DFT results

crystal & space group & system & theory & remark & result \\
\hline
Al$_{2}$CaSi$_{2}$ & P-3m1, No. 164 & - & DFT-r2SCAN & - & interband ε2 (3 eV) 30; interband ε2 (5 eV) 9.9 \\
NpCuSr$_{2}$S$_{5}$ & Cmc2$_{1}$, No. 36 & - & DFT-r2SCAN & - & distance to the next valence band of its spin 0.00 eV \\
Sn$_{2}$In$_{3}$RuY$_{3}$ & P-62m, No. 189 & - & DFT-r2SCAN & - & states at Fermi level with spin-orbit coupling 0.24 per eV per atom \\
(110) In$_{8}$Mg surface & I4/mmm, No. 139 & outermost layer 3 In, subsurface MgIn$_{2}$ & DFT-r2SCAN & - & surface energy 0.37 J/m2 \\
SnSrTe$_{2}$ & P4/mmm, No. 123 & 119Sn Mössbauer resonance & r²SCAN+rVV10 & - & isomer shift against CaSnO3 or SnO2 (Sn) 3.61 mm/s; quadrupole splitting (Sn) -0.09 mm/s; field gradient Vzz (Sn) 1.12 ×10²¹ V/m²; field gradient's asymmetry (Sn) 0.00 \\
ordered CuIn$_{0.5}$Al$_{0.5}$Se$_{2}$ & I-42m, No. 121 & magnesium-on-indium substitution (MgIn), under the most favorable growth conditions for the defect & r²SCAN with HSE06 band edges & - & formation energy with Fermi level in mid gap 0.13 eV \\
Co$_{3}$MnSi$_{4}$ & R3, No. 146 & - & DFT-r2SCAN & - & elastic constant (C11) 413 GPa; elastic constant (C12) 135 GPa; elastic constant (C13) 135 GPa; elastic constant (C33) 425 GPa; elastic constant (C44) 140 GPa; elastic constant (C14) -10.6 GPa \\
NiCoSi & C2/m, No. 12 & - & DFT-r2SCAN & - & largest atomic moment 0.87 μB; magnetisation 0.00 T; size of the spin polarisation at Fermi level 0.00 %; lead of parallel spins over the best other order -35 meV per magnetic atom \\
Co$_{6}$Nb$_{7}$ μ phase & - & +1% [11-20] uniaxial strain & DFT-r2SCAN & - & mean transverse strain -0.258 % \\
Fe$_{13}$Ge$_{3}$ & Pm-3m, No. 221 & - & r²SCAN+DMFT at 600 K with a fixed double counting & - & magnetic ions' share of the states at the poorer edge of the gap by DMFT, taken as 0 if there is no gap or a wide band sets it 0.00 %; mean lasting moment of the Fe atoms by DMFT 1.50 μB \\
Y$_{3}$GeC & Pnma, No. 62 & - & DFT-r2SCAN & - & electrons per atom (filled shells, Y 4d) 1.9; electrons per atom (filled shells, Ge 4s) 1.4; band centre from the Fermi level (filled shells, Ge 4s) -8.48 eV; electrons per atom (filled shells, Ge 4p) 3.3; band centre from the Fermi level (filled shells, Ge 4p) -2.23 eV; electrons per atom (filled shells, C 2p) 3.4 \\
PdIr$_{3}$Y$_{4}$ & P4/mmm, No. 123 & - & DFT-r2SCAN & - & unscreened plasma energy of free electrons 4.80 eV; least unscreened plasma energy over polarisations 4.57 eV; lowest plasmon 10.81 eV; plasmonic quality −ε1/ε2 at 633 nm 0.67; sunlight absorbed by an opaque piece 38 %; daylight through a 10 nm film 43 % \\
Al$_{4}$Co$_{5}$ & I4/mmm, No. 139 & - & DFT-r2SCAN & - & energy of formation -0.44 eV/atom \\
WMo2 & Fmmm & - & DFT-r2SCAN & - & permittivity at 633 nm (ε1) 4.4; permittivity at 633 nm (ε2) 31 \\
(013) Sc$_{2}$SbS surface & Pnma, No. 62 & - & r²SCAN+rVV10 & - & surface energy 1.12 J/m2 \\
ordered BeTe$_{0.6}$Se$_{0.4}$ & I-4m2, No. 119 & iodine-on-tellurium substitution (ITe), 4f position, fractional coordinates 0, 0.5, 0.64, optimal growth conditions for forming this defect & r²SCAN with HSE06 band edges & - & formation energy with Fermi level at valence band top (charge +1) -0.07 eV; formation energy with Fermi level at valence band top (charge -1) 4.47 eV \\
ordered Mg$_{0.5}$Zn$_{0.5}$TiO$_{3}$ & C2/c, No. 15 & - & DFT-r2SCAN & - & elastic constant (C11) 189 GPa; elastic constant (C12) 64.1 GPa; elastic constant (C13) 84.8 GPa; elastic constant (C22) 171 GPa; elastic constant (C23) 98.8 GPa; elastic constant (C33) 219 GPa \\
Ho6FeBi2 & P-62m & - & r²SCAN+rVV10 & 4f moments left out & log moment slope with log volume 0.56; hydrostatic bulk modulus 62.1 GPa \\
ferric chloride & P312, No. 149 & - & r²SCAN+U+rVV10 & - & electrons per atom (filled shells, Fe 3d) 5.8; band centre from the valence band top (filled shells, Fe 3d) -5.73 eV; electrons per atom (filled shells, Cl 3p) 5.5; band centre from the valence band top (filled shells, Cl 3p) -1.74 eV \\
Zn$_{2}$AuRh & P4/mmm, No. 123 & - & DFT-r2SCAN & - & plasma energy 4.8 eV; root mean square Fermi speed 0.86 ×10⁶ m/s; coupling weighted logarithmic mean phonon energy 13 meV; coupling weighted root mean square phonon energy 15 meV; lambda times mean square phonon energy 36 meV²; phonon energy below which half of lambda lies 13 meV \\
Y$_{6}$Sb$_{2}$AsSe$_{3}$ & C2/m, No. 12 & - & r²SCAN+rVV10 & - & field gradient Vzz (Sb) 1.73 ×10²¹ V/m²; field gradient's asymmetry (Sb) 0.47; quadrupole coupling size (Sb) 22.7 MHz; highest NQR line (Sb) 6.56 MHz; field gradient Vzz (As) 1.78 ×10²¹ V/m²; field gradient's asymmetry (As) 0.79 \\
magnesium heptaboride & Imma, No. 74 & electron carriers & r²SCAN + SOC & - & highest power factor over relaxation time (300 K) 18 ×10¹⁰ W/(m K² s); highest power factor over relaxation time (600 K) 35 ×10¹⁰ W/(m K² s); highest power factor over relaxation time (900 K) 49 ×10¹⁰ W/(m K² s) \\
Al$_{2}$Ti$_{2}$PtRh$_{2}$ & P2$_{1}$/m, No. 11 & (2+2) SL & DFT-HSE06 & - & mean electron mass 2.50 m_e \\
IrFe$_{2}$Sr$_{3}$O$_{9}$ & C2/m, No. 12 & - & r²SCAN+U & - & energy above hull 0.0 meV/atom; density 6.45 g/cm³; formation energy with spin-orbit coupling -2.208 eV/atom \\
UY$_{6}$O$_{12}$ & R-3, No. 148 & - & DFT-r2SCAN & - & vibrational free energy (50 K) 60 meV/atom; vibrational free energy (100 K) 58 meV/atom; vibrational free energy (200 K) 49 meV/atom; vibrational free energy (298 K) 31 meV/atom; vibrational free energy (600 K) -59 meV/atom; vibrational free energy (1000 K) -236 meV/atom \\
Zn$_{2}$Rh$_{3}$Co & P4/mmm, No. 123 & - & r²SCAN + SOC & - & magnetic anisotropy constant 0.19 MJ/m³; magnetic anisotropy energy 0.093 meV per magnetic atom; magnetic hardness parameter 0.83; bound on the energy product 69 kJ/m³; spin magnetisation 0.59 T \\
Ho$_{2}$ZnS$_{2}$O$_{14}$Te$_{2}$ & P-1, No. 2 & calculated at 300 K & DFT-r2SCAN & - & lattice thermal conductivity within one 100 nm grain (a) 1.6 W/(m K); lattice thermal conductivity within one 100 nm grain (b) 1.2 W/(m K); lattice thermal conductivity within one 100 nm grain (c) 1.2 W/(m K) \\
CrHBr4 & C2/c & - & r²SCAN+U+rVV10 shifted to the HSE06 gap & - & onset of direct absorption at 1 per μm 3.04 eV; calculated onset above band gap 0.09 eV; onset of direct absorption at 10 per μm 3.42 eV; direct absorption at 589 nm 0.00 per μm; efficiency of an ideal solar cell 0.5 μm thick by direct absorption 4.1 % \\
copper(I) phosphate & I-42m, No. 121 & electron carriers & HSE06 + SOC & - & Seebeck coefficient at 300 K (doping 1e+18 per cm³) -388 μV/K; Seebeck coefficient at 300 K (doping 1e+19 per cm³) -198 μV/K; Seebeck coefficient at 300 K (doping 1e+20 per cm³) -60 μV/K \\
Ni$_{2}$Pd$_{3}$La & P6/mmm, No. 191 & - & N12-SX & - & density of states within about 0.2 eV of the Fermi level 0.432 states/eV per atom \\
K2Fe2NpO6 & Cm & - & DFT-HSE06 & - & calculated band gap 2.05 eV \\
SnGa$_{2}$Ba$_{3}$Ge & Imm2, No. 44 & - & DFT-r2SCAN & - & states at Fermi level with spin-orbit coupling 0.32 per eV per atom \\